DFT results

HgZn5O6 (space group P3m1, no. 156) was studied in PBE, where its volume of the conventional unit cell (Z = 1) equals 158.9 Å³.
Within MACE-MPA-0 (machine-learned potential), orthorhombic lanthanum tantalate is found to have a volume of the conventional unit cell of 337.6 Å³, a number of atoms in the cell of 24 and a volume per atom of 14.07 Å³.
Within PBEsol, Ti2Se3 (space group R-3c, no. 167) is found to have a volume of the conventional unit cell (hexagonal axes, Z = 6) of 593.0 Å³.
LaVO3 (space group Pm-3m) was studied in PBEsol, where its volume of the conventional unit cell equals 56.70 Å³, its number of atoms in the cell equals 5 and its volume per atom equals 11.34 Å³.
Within HSE06, ZnBe3Te4 (space group P-43m, no. 215) is found to have a volume of the conventional unit cell of 191.5 Å³, a number of atoms in the cell of 8 and a volume per atom of 23.94 Å³.
Within PBEsol+D3(BJ), K2ClI (space group R-3m) is found to have a volume of the conventional unit cell (hexagonal axes) of 404.4 Å³ and a number of formula units Z of 3.
Within PET-MAD-S 1.6+D3(BJ) (machine-learned potential), Sr2SSe (space group P4/mmm) is found to have a volume of the conventional unit cell of 114.9 Å³, a number of atoms in the cell of 4 and a volume per atom of 28.72 Å³.
MgSiAs2 (space group R-3m) was studied in PBEsol, where its volume of the conventional unit cell (hexagonal axes) equals 224.1 Å³ and its number of atoms in the cell equals 12.
RuNiGaMg (space group Pmmm, no. 47) was studied in optB86b-vdW, where its volume of the conventional unit cell equals 53.80 Å³ and its number of formula units Z equals 1.
Nb5In3 (space group Cmmm, no. 65) was studied in PET-OMat-S (machine-learned potential), where its volume of the conventional unit cell equals 310.7 Å³ and its number of formula units Z equals 2.
Within PBE, BaPbSi2O6 (space group Amm2) (remark: doubtful: it relaxed to a cell whose proportions differ from the given one's by over 8%) is found to have a volume of the conventional unit cell (20 atoms) of 303.9 Å³.
Within r2SCAN, V7MnGa4N4 (space group P6_3mc, no. 186) is found to have a volume of the conventional unit cell (32 atoms) of 373.8 Å³.
Within PBEsol, HfFeB (space group P-62m, no. 189) is found to have a volume of the conventional unit cell (Z = 3) of 103.3 Å³ and a volume per atom of 11.47 Å³.
Within HISS, Sr4Sc4In3Ga (space group I4mm, no. 107) is found to have a volume of the conventional unit cell (24 atoms) of 759.8 Å³.
Within r2SCAN, SrGa2Al2 (space group I4/mmm, no. 139) is found to have a volume of the conventional unit cell (10 atoms) of 209.4 Å³.
Au3Sn2In (space group P-6m2, no. 187) was studied in rev-vdW-DF2, where its volume of the conventional unit cell (6 atoms) equals 137.7 Å³.
Within r2SCAN, Cs2PbF2I4 (space group I4/mmm, no. 139) is found to have a volume of the conventional unit cell of 750.8 Å³ and a number of atoms in the cell of 18.
SnSi7 (space group P-43m) was studied in PBEsol, where its volume of the conventional unit cell (8 atoms) equals 172.6 Å³ and its volume per atom equals 21.58 Å³.
Within PET-OMat-S (machine-learned potential), ZrIrAuZn (space group I-4m2) is found to have a volume of the conventional unit cell (8 atoms) of 134.0 Å³.
Within r2SCAN, FeCoNi8 (space group P4/m) is found to have a volume of the conventional unit cell (10 atoms) of 106.6 Å³ and a volume per atom of 10.66 Å³.
As2O3 (space group Pccn) was studied in r²SCAN+rVV10, where its volume of the conventional unit cell (Z = 4) equals 302.6 Å³ and its volume per atom equals 15.13 Å³.
CuIn2 (space group P4/mmm, no. 123) was studied in AM05, where its volume of the conventional unit cell equals 62.32 Å³ and its number of atoms in the cell equals 3.
orthorhombic iridium monosilicide was studied in PBE0, where its volume of the conventional unit cell equals 111.0 Å³ and its number of formula units Z equals 4.
Within PBE, Al2AsSb (space group R3m, no. 160) is found to have a volume of the conventional unit cell (hexagonal axes, 12 atoms) of 321.0 Å³.
Within PBEsol, Li2AgNbO4 (space group P-6m2, no. 187) is found to have a volume of the conventional unit cell (8 atoms) of 101.8 Å³ and a volume per atom of 12.73 Å³.
Cu4Ni2Sn3Sb3 (space group R32, no. 155) was studied in HISS+SOC, where its volume of the conventional unit cell (hexagonal axes) equals 649.2 Å³ and its number of atoms in the cell equals 36.
KPb (space group I41/acd) was studied in r2SCAN, where its volume of the conventional unit cell (Z = 32) equals 2566 Å³.
Within SevenNet-l3i5 (machine-learned potential), CsRbIn2O2 (space group Cm, no. 8) is found to have a volume of the conventional unit cell of 350.7 Å³ and a number of formula units Z of 2.
Cr3NiAl4 (space group P4/mmm, no. 123) was studied in PET-OMat-S (machine-learned potential), where its volume of the conventional unit cell (Z = 1) equals 107.2 Å³.
Within r2SCAN, K3GaV2O8 (space group P-3m1, no. 164) is found to have a volume of the conventional unit cell of 200.8 Å³, a number of atoms in the cell of 14 and a volume per atom of 14.34 Å³.
CsCl-type ZrIr was studied in r²SCAN+D3, where its volume of the conventional unit cell (2 atoms) equals 35.24 Å³.
Within r2SCAN, ScCo4B4 (space group I41/acd) is found to have a volume of the conventional unit cell of 661.7 Å³ and a number of formula units Z of 8.